First-principles data

1. zinc-blende GaSb in F-43m, Te on Sb's site next to interstitial H: HSE06 (remark: the host may rearrange around Te_Sb–H_i(0); shallow levels aren't counted) only stable charge 0 e
2. zinc-blende indium phosphide, pair made of Si replacing In and C replacing P: HSE06 (remark: shallow levels aren't counted) only stable charge 0 e
3. cubic gallium arsenide, pair made of C replacing As and B replacing Ga: HSE06 (remark: shallow levels aren't counted) only stable charge -1 e
4. cuprite cuprous oxide, pair made of Na replacing Cu and Na replacing Cu: HSE06 (remark: shallow levels aren't counted) only stable charge 0 e